DFT results

Calculations on L10 VPt (-2% biaxial strain in the (001) plane) with WC (remark: without LO-TO splitting) yield an ω<sub>max</sub>(Γ) of 230 cm⁻¹.

Calculations on Hf<sub>4</sub>CuInN<sub>2</sub> (P-6m2) with DFT-r2SCAN yield an imaginary part of the dielectric constant due to interband transitions at 3 eV of 14 and an imaginary part of the dielectric constant due to interband transitions at 5 eV of 6.7.

Calculations on TlScPuBr6 (P-31c) with r²SCAN+U yield an average Bader charge of Tl of 0.74 e, an average Bader charge of Sc of 1.87 e, an average Bader charge of Pu of 1.63 e and an average Bader charge of Br of -0.71 e.

Calculations on Zr<sub>3</sub>Ni<sub>20</sub>B<sub>6</sub> (Fm-3m) with DFT-r2SCAN yield a Ni–B nearest-neighbor distance of 2.08 Å and a Zr–Ni nearest-neighbor distance of 2.50 Å.

With r²SCAN+rVV10, we obtain for CsLu5Se8 (C2/m) an electron effective mass along b of 0.21 m₀, an electron effective mass at 21° from the normal to the ab plane of 1.0 m₀ and an electron mass 2° off the [10−1] direction of 1.6 m₀.

With DFT-r2SCAN, we obtain for IrSn<sub>3</sub>Ge (C2/m) a Ge 4s electron count per atom (filled states) of 1.6, an occupied Ge 4s band center relative to the Fermi level of -8.46 eV, a Ge 4p electron count per atom (filled states) of 2.5 and an occupied Ge 4p band center relative to the Fermi level of -3.81 eV.

With DFT-r2SCAN, we obtain for MoNi<sub>6</sub>Cu (P4/mmm) a principal EFG component V<sub>zz</sub> at the Mo site of 1.59 ×10²¹ V/m², a η of the EFG at Mo of 0.00, a Mo quadrupolar coupling magnitude of 0.844 MHz, a highest zero-field quadrupole resonance frequency of the Mo nuclei of 0.253 MHz, a principal EFG component V<sub>zz</sub> at the Cu site of 1.02 ×10²¹ V/m² and a η of the EFG at Cu of 0.00.

Calculations on Ti<sub>4</sub>ZnGe<sub>7</sub> (I-4m2) with DFT-r2SCAN yield a D(E<sub>F</sub>) of 0.37 per eV per atom.

Calculations on Li<sub>3</sub>TbBi<sub>2</sub> (P-3m1) with DFT-HSE06 yield an intrinsic thermopower at room temperature with a scattering rate proportional to the density of states of 116 μV/K, an intrinsic thermopower at 600 K with a scattering rate proportional to the density of states of 104 μV/K and an intrinsic thermopower at 900 K with a scattering rate proportional to the density of states of 92 μV/K.

Calculations on Zr<sub>2</sub>TaNbO<sub>8</sub>F<sub>2</sub> (P2) with DFT-HSE06 yield a V/N of 13.2 Å^3/atom.

Calculations on MgSnMoO<sub>6</sub> (P4<sub>2</sub>nm) with DFT-r2SCAN yield a shear modulus G of 85.6 GPa, a Young's modulus of 220 GPa, a lateral contraction ratio ν of 0.29, a crystal density of 5.45 g/cm^3, a bulk modulus of elasticity of 171 GPa and a universal elastic anisotropy index of 1.6.

Calculations on MnPd<sub>2</sub>As (Fm-3m) with DFT-r2SCAN yield a wavelength of the dip in R(λ) of 450 nm and a reflectance at the local minimum of the reflection spectrum of 46 %.

Calculations on Sc<sub>4</sub>MgGa<sub>5</sub> (P4/mmm) with DFT-r2SCAN yield an enthalpy of formation of -0.52 eV/atom.

Calculations on YSc<sub>5</sub>AlN<sub>7</sub> (R3m) (-1% uniaxial strain along [1-100]) with DFT-r2SCAN yield a unit cell dimension a of 3.162 Å, a cell parameter along the c axis of 54.55 Å, a crystal density of 4.596 g/cm^3, an average nearest-neighbor distance of 2.218 Å, a minimum first-shell distance around Al of 2.119 Å and a longest center-to-vertex distance in the Al coordination polyhedron of 2.163 Å.

With DFT-r2SCAN, we obtain for strontium fluorapatite (Sr<sub>5</sub>(PO<sub>4</sub>)<sub>3</sub>F) (P6<sub>3</sub>/m) an energy above the convex hull of 0.0 meV atom⁻¹, an atomization energy per atom of 5.84 eV/atom and a crystal density of 4.12 g/cm^3. In the lab, Sr5(PO4)3F (P63/m) shows a density of 4.19 g/cm³ (apatite, synthetic).

Calculations on tetragonal MoO<sub>2</sub>(100) on a tetragonal AgTaF<sub>6</sub>(102) substrate with r²SCAN+rVV10 yield a shortest nearest-neighbor distance across the interface of 2.00 Å and an interface dipole of -0.08 eV.